Cs2NiBr5 (space group I4mm), (100) surface, 11.3 Å film by PBEsol => surface electron affinity 5.43 eV
Ca2 Fe1 O6 Sb1 (space group P2₁/c), (1 0 -1) surface plane, terminated by 2 O, with O beneath, from the bulk band edges by r2SCAN+U => surface electron affinity 3.72 eV
C1 Cs1 N1 S1 (space group Pnma), (0 1 0) surface plane, C1 Cs1 N1 S1-terminated, with C1 Cs1 N1 S1 beneath, from the bulk band edges by r2SCAN+rVV10 => surface electron affinity 0.87 eV
Cd2 Cu1 Ga1 Se4 (space group I-42m), (1 1 0) surface plane, CuGaSe₂-terminated, with Cd₂Se₂ beneath, from the bulk band edges by HSE06 => surface electron affinity 4.55 eV
Hg1 Mg1 Se2 (space group R3m), (01-18) surface plane, terminated by HgSe (out of Hg1 Mg1 Se2), with Hg1 Mg1 Se2 beneath, from the bulk band edges by r2SCAN+rVV10 => surface electron affinity 5.36 eV
Ag1 F5 Sn1 (space group C2/c), (1 1 0) surface plane, Ag-terminated, with F beneath, from the bulk band edges by HSE06 => surface electron affinity 5.08 eV
Ge1 H2 K3 N1 O3 (space group P-1), (0 0 1) surface plane, K-terminated, with K and O beneath, from the bulk band edges by HSE06 => surface electron affinity -1.13 eV
K1 Nd1 O8 W2 (space group C2/m), (1 1 0) surface plane, O-terminated, with O and KNdO₂ beneath, from the bulk band edges by r2SCAN (remark: 4f levels left out) => surface electron affinity 2.38 eV
As1 Au1 O4 (space group C2/c), (1 0 -1) surface plane, O-terminated, with O and AuAs beneath, from the bulk band edges by r2SCAN => surface electron affinity 6.11 eV
Sr2CuFeO3S (space group P4/nmm), (001) surface, ending in O over Sr, from the bulk band edges by r2SCAN => surface electron affinity 1.75 eV
Sn4GeS5Se5, neutral Se-on-S antisite (site 4 of 5) in a sheet, 30-atom cell by HSEsol (remark: doubtful) => electron affinity 5.48 eV
cubic BaSnO₃, (2 1 0) surface plane, terminated by a half layer of BaO, with SnO₂ beneath, from the bulk band edges by HSE06 => surface electron affinity 3.39 eV; vs measured: BaSnO3 (Pm-3m): surface electron affinity = 3.91 eV